Simulation summary

According to r2SCAN+rVV10, mercury neptunium tin iodide (HgNpSnI6) (P312) has a formation energy of -0.7 eV atom⁻¹.
At the DFT (r2SCAN) level, potassium strontium actinium oxide (K2SrAcO4) (P2/m) shows a formation energy of -2.4 eV atom⁻¹.
According to PBE+D3, the W-Al compound WAl4 (Cm) has a formation energy of -0.1 eV atom⁻¹.
At the hybrid DFT (HSE06) level, CuCNTe (R3m) shows a formation energy of 0.3 eV atom⁻¹.
At the WC level, the Sc-Rh-Ag compound ScRhAg2 (I4/mmm) (remark: doubtful: it includes the strain energy of another functional's geometry) shows a formation energy of -0.4 eV atom⁻¹.
According to DFT (r2SCAN), Cd3SnSeTe3 (R3m) has a formation energy of -0.4 eV atom⁻¹.
According to DFT (r2SCAN), the Hf-Ru-Zn compound Hf5Ru4Zn (P4/mmm) has a formation energy of -0.7 eV atom⁻¹.
According to DFT-PBEsol, the Hf-Ti-Rh compound Hf2TiRh3 (P4/mmm) has a formation energy of -0.8 eV atom⁻¹.
At the hybrid DFT (HSE06) level, SrLa2MnAl2O9 (I4/mmm) shows a formation energy of -3.1 eV atom⁻¹.
According to DFT (r2SCAN), scandium sulfide (Sc3S4) (Pm-3m) has a formation energy of -2.1 eV atom⁻¹.
At the DFT (r2SCAN) level, the Ca-Ni-Pt-Ga compound Ca2NiPt4Ga3 (P-4m2) shows a formation energy of -0.8 eV atom⁻¹.
According to vdW-DF, the Ta-W-Mo compound TaW4Mo (Cmm2) (remark: doubtful: it includes the strain energy of another functional's geometry) has a formation energy of 0.0 eV atom⁻¹.
According to r2SCAN+rVV10, Ta4AlC3 MAX phase has a formation energy of -0.7 eV atom⁻¹.
At the DFT-PBEsol level, the U-Ni-Pt compound UNiPt4 (F-43m) shows a formation energy of -0.4 eV atom⁻¹.
According to SevenNet-l3i5 (machine-learned potential), scandium bismuth selenide (ScBiSe3) (P-1) has a formation energy of -1.0 eV atom⁻¹.
According to hybrid DFT (HSE06), Bi2Te3 (R-3c) (remark: doubtful: it includes the strain energy of another functional's geometry) has a formation energy of -0.2 eV atom⁻¹. Measurements on Bi2Te3 (hexagonal, R-3m) find a formation enthalpy of -78.7 kJ/mol (298 K).
At the DFT (r2SCAN) level, the Dy-Ti-Ga compound DyTi2Ga4 (I4/mmm) shows a formation energy of -0.6 eV atom⁻¹.
According to optB86b-vdW, half-Heusler ErPdBi has a formation energy of -0.9 eV atom⁻¹.
According to DFT (r2SCAN), ZrTaC2 (R-3m) has a formation energy of -0.9 eV atom⁻¹.
At the DFT (r2SCAN) level, lanthanum manganese nitride (LaMnN2) (Pmmn) shows a formation energy of -1.1 eV atom⁻¹.
At the r2SCAN+U level, Mn12O5F19 (P1) shows a formation energy of -2.7 eV atom⁻¹.
At the DFT (r2SCAN) level, a random alloy of Ba0.1Sr0.9MoO4 (I41/a) shows a formation energy of -2.8 eV atom⁻¹.
At the hybrid DFT (HSE06) level, Be2HgZnSe4 (Cm) shows a formation energy of -0.7 eV atom⁻¹.
According to r2SCAN+rVV10, La4Pd3Sb8 (P-4m2) has a formation energy of -1.0 eV atom⁻¹.